Within r2SCAN, α-PbO2-type GeO2 (space group Pbcn) is found to have a shear modulus of 149 GPa and a Young's modulus of 375 GPa. Experimentally, GeO2 (amorphous, glass) has a Young's modulus of 43.3 GPa. Experimentally, GeO2 (amorphous, vitreous) has a shear modulus of 18.1 GPa (298 K).
Within r2SCAN, Rb4In2S5 (space group P-1) is found to have a shear modulus of 8 GPa and a Young's modulus of 21 GPa.
Within r2SCAN, LaRu2SbN (space group Cmcm, #63) is found to have a shear modulus of 57.0 GPa, a Young's modulus of 152 GPa, a Poisson ratio of 0.33, a density of 8.78 g/cm³, a hydrostatic bulk modulus of 148 GPa and a universal anisotropy index of 0.21.
Within r2SCAN, Nb5Cr4Ru (space group P4/mmm, #123) is found to have a shear modulus of 64.5 GPa, a Young's modulus of 175 GPa, a Poisson ratio of 0.35, a density of 8.54 g/cm³, a hydrostatic bulk modulus of 199 GPa and a universal anisotropy index of 1.6.
Within r2SCAN, DyHf4O2N4 (space group Cmcm, #63) is found to have a shear modulus of 103 GPa and a Young's modulus of 267 GPa.
AgCdAlTe3 (space group I-42d, #122) was studied in r2SCAN, where its shear modulus equals 16 GPa and its Young's modulus equals 43 GPa.
Cu3Ag (space group P4/mmm, #123) was studied in r2SCAN, where its shear modulus equals 44.2 GPa, its Young's modulus equals 120 GPa, its Poisson ratio equals 0.36, its density equals 9.57 g/cm³, its hydrostatic bulk modulus equals 141 GPa and its universal anisotropy index equals 2.2.
Within r2SCAN, Sr3PdIn3Ge2 (space group P-62m, #189) is found to have a shear modulus of 34.0 GPa, a Young's modulus of 83.7 GPa, a Poisson ratio of 0.23, a density of 6.20 g/cm³, a hydrostatic bulk modulus of 51.2 GPa and a universal anisotropy index of 0.31.
V2Rh9Al (space group P4/mmm, #123) was studied in r2SCAN, where its shear modulus equals 142 GPa, its Young's modulus equals 362 GPa, its Poisson ratio equals 0.27, its density equals 10.8 g/cm³, its hydrostatic bulk modulus equals 262 GPa and its universal anisotropy index equals 0.44.
Ba2CaCu2HgO6 (Hg-1212) (space group P4/mmm, #123) was studied in r2SCAN, where its shear modulus equals 33.7 GPa, its Young's modulus equals 89.6 GPa, its Poisson ratio equals 0.33, its density equals 6.41 g/cm³, its hydrostatic bulk modulus equals 84.1 GPa and its universal anisotropy index equals 3.5. Measurements on Ba2CaCu2HgO6 (Hg-1212, P4/mmm) find a bulk modulus of 84 GPa (optimally doped).
Within r2SCAN, Th3In2C (space group Cmmm, #65) is found to have a shear modulus of 41 GPa and a Young's modulus of 104 GPa.
Within r2SCAN+U, Cs6Cr2O7 (space group P21/c, #14) is found to have a shear modulus of 14.0 GPa, a Young's modulus of 37.0 GPa, a Poisson ratio of 0.32, a density of 4.79 g/cm³, a hydrostatic bulk modulus of 33.4 GPa and a universal anisotropy index of 0.25.
Within r2SCAN, LaNi4Ga (space group Cmmm, #65) is found to have a shear modulus of 58.8 GPa, a Young's modulus of 155 GPa, a Poisson ratio of 0.31, a density of 8.43 g/cm³, a hydrostatic bulk modulus of 138 GPa and a universal anisotropy index of 0.38.
Within r2SCAN, LaMg15 (space group P-6m2, #187) is found to have a shear modulus of 12.2 GPa, a Young's modulus of 32.9 GPa, a Poisson ratio of 0.35, a density of 2.17 g/cm³ and a hydrostatic bulk modulus of 36.5 GPa.
Within r2SCAN, HfCoCuSn (space group F-43m, #216) is found to have a shear modulus of 48.3 GPa, a Young's modulus of 131 GPa, a Poisson ratio of 0.36, a density of 11.3 g/cm³, a hydrostatic bulk modulus of 151 GPa and a universal anisotropy index of 2.4.
Within r2SCAN, La2CuGa (space group Pmmn, #59) is found to have a shear modulus of 16.8 GPa, a Young's modulus of 44.7 GPa, a Poisson ratio of 0.33, a density of 6.87 g/cm³, a hydrostatic bulk modulus of 42.6 GPa and a universal anisotropy index of 4.2.
Within r2SCAN, La2PdAl4Ge2 (space group I4/mmm, #139) is found to have a shear modulus of 54.9 GPa, a Young's modulus of 135 GPa, a Poisson ratio of 0.23, a density of 5.59 g/cm³, a hydrostatic bulk modulus of 82.9 GPa and a universal anisotropy index of 0.06.
Ba2SrAl2Si2 (space group Immm, #71) was studied in r2SCAN, where its shear modulus equals 24.4 GPa, its Young's modulus equals 60.1 GPa, its Poisson ratio equals 0.23, its density equals 3.70 g/cm³, its hydrostatic bulk modulus equals 36.7 GPa and its universal anisotropy index equals 0.61.
Within r2SCAN, SrY4Rh5 (space group P4/mmm, #123) is found to have a shear modulus of 32.6 GPa, a Young's modulus of 88.0 GPa, a Poisson ratio of 0.35, a density of 7.73 g/cm³, a hydrostatic bulk modulus of 98.3 GPa and a universal anisotropy index of 0.02.
Within r2SCAN+rVV10, AgGaTeSe (space group Cc, #9) is found to have a shear modulus of 17.0 GPa, a Young's modulus of 46.1 GPa, a Poisson ratio of 0.36, a density of 5.86 g/cm³, a hydrostatic bulk modulus of 54.4 GPa and a universal anisotropy index of 0.83.
C6H18Cl2MnN18O4 (space group P3, #143) was studied in r2SCAN+rVV10, where its shear modulus equals 5.4 GPa, its Young's modulus equals 15.1 GPa, its Poisson ratio equals 0.39, its density equals 1.94 g/cm³, its hydrostatic bulk modulus equals 22.3 GPa and its universal anisotropy index equals 1.6.
Within r2SCAN, ordered Zr0.75Ti0.25N (space group Cmmm, #65) is found to have a shear modulus of 163 GPa and a Young's modulus of 406 GPa.
K3TeCl (space group Pnma, #62) was studied in r2SCAN+rVV10, where its shear modulus equals 6 GPa and its Young's modulus equals 15 GPa.
CaCuPtO4 (space group C2/c, #15) was studied in r2SCAN, where its shear modulus equals 46.0 GPa, its Young's modulus equals 123 GPa, its Poisson ratio equals 0.34, its density equals 7.28 g/cm³, its hydrostatic bulk modulus equals 120 GPa and its universal anisotropy index equals 1.1.
Within r2SCAN, BaAg2Si2 (space group I4/mmm) is found to have a shear modulus of 40.6 GPa, a Young's modulus of 102 GPa, a Poisson ratio of 0.26, a density of 6.24 g/cm³, a hydrostatic bulk modulus of 70.0 GPa and a universal anisotropy index of 0.25.
Within r2SCAN+rVV10, C8H19AlCl2N2 (space group P21) is found to have a shear modulus of 5.0 GPa, a Young's modulus of 12.6 GPa, a Poisson ratio of 0.27, a density of 1.34 g/cm³, a hydrostatic bulk modulus of 9.0 GPa and a universal anisotropy index of 1.2.
Within r2SCAN, RbVO(SO4)2 (space group P212121, #19) is found to have a shear modulus of 16.9 GPa, a Young's modulus of 42.3 GPa, a Poisson ratio of 0.25, a density of 3.07 g/cm³, a hydrostatic bulk modulus of 22.7 GPa and a universal anisotropy index of 2.3.
Within r2SCAN, Cu4AuAl (space group C2/m) is found to have a shear modulus of 41.4 GPa, a Young's modulus of 114 GPa, a Poisson ratio of 0.38, a density of 10.2 g/cm³, a hydrostatic bulk modulus of 154 GPa and a universal anisotropy index of 3.1.
ScHf2Zn9 (space group R-3m, #166) was studied in r2SCAN, where its shear modulus equals 60.4 GPa, its Young's modulus equals 153 GPa, its Poisson ratio equals 0.27, its density equals 8.67 g/cm³, its hydrostatic bulk modulus equals 110 GPa and its universal anisotropy index equals 0.02.
YAlSeS2 (space group Pnma, #62) was studied in r2SCAN+rVV10, where its shear modulus equals 34 GPa and its Young's modulus equals 89 GPa.
Within r2SCAN, KGd2H2S2 (space group I4/mmm) is found to have a shear modulus of 25 GPa and a Young's modulus of 66 GPa.
Within r2SCAN, PdSn(BO3)2 (space group P-1, #2) is found to have a shear modulus of 67.5 GPa, a Young's modulus of 174 GPa, a Poisson ratio of 0.29, a density of 5.41 g/cm³, a hydrostatic bulk modulus of 121 GPa and a universal anisotropy index of 1.7.